DFT results

PET-OMat-S (machine-learned potential) gives Zn2SeTe [R3m] a cell volume V (hexagonal axes) of 319.1 Å³ and a number of formula units Z of 3.
AM05 predicts that GeBiInTe4 [I-4m2, #119] has a unit cell volume (Z = 2) of 436.1 Å³.
DFT (PBEsol) gives Ti3Pb2S2 (titanium lead sulfide) [R-3m, #166] a volume of the unit cell (hexagonal axes) of 420.8 Å³, a number of atoms in the cell of 21 and a volume per atom of 20.04 Å³.
r2SCAN meta-GGA predicts that K2FeH5 (potassium iron hydride) [Cm, #8] has a unit cell volume (32 atoms) of 438.7 Å³.